Calculated properties

Calculations on ordered Hf₀.₅Zr₀.₅O₂ in Pmn2₁ with r2SCAN yield a cell volume of 120.1 Å³ and a number of atoms in the cell of 12. Calculations on K₂PtAs₂ in Cmcm with r2SCAN+SOC yield a unit cell volume of 562.1 Å³, a number of atoms in the cell of 20 and a volume per atom of 28.11 Å³.